DFT results

rhombohedral AuCuO2 (space group #166) / GGA-PBE / cell volume (hexagonal axes) 175.3 Å³ / number of formula units Z 3
tetragonal ordered Sr0.5Ca0.5ZrO3 (space group #123) / r²SCAN+rVV10 / cell volume 140.2 Å³ / number of atoms in the cell 10
tetragonal La2CaSb2 (space group #139) / r²SCAN+rVV10 / cell volume 387.7 Å³ / number of atoms in the cell 10
orthorhombic Pd4CoFe5 (space group #65) / GGA-PBEsol / cell volume (20 atoms) 255.2 Å³
rock-salt lead(II) selenide / GGA-PBE / cell volume (8 atoms) 239.6 Å³
trigonal LBGO (LaGeBO5) (space group #144) / r²SCAN / cell volume 292.8 Å³ / number of atoms in the cell 24 / volume per atom 12.20 Å³
Na2Te (space group Fm-3m) / SCAN / cell volume (12 atoms) 381.1 Å³
orthorhombic ZnMgGe4O10 (space group #38) / GGA-PBE / cell volume 355.4 Å³ / number of formula units Z 2
tetragonal In2NaCsTe4 (space group #97) / r²SCAN+rVV10 / cell volume 567.0 Å³ / number of formula units Z 2 / volume per atom 35.44 Å³
orthorhombic beryllium carbonate (BeCO3) (space group #28) / r²SCAN0 / cell volume 200.8 Å³ / number of atoms in the cell 20 / volume per atom 10.04 Å³
monoclinic ordered MgGe0.5Sn1.5O3 (space group #8) / MACE-MPA-0 (machine-learned potential) (remark: doubtful: it relaxed to a cell whose proportions differ from the given one's by over 8%) / cell volume 427.2 Å³ / number of atoms in the cell 24 / volume per atom 17.80 Å³
orthorhombic Au6LuY (space group #25) / r²SCAN / cell volume 155.5 Å³ / number of formula units Z 1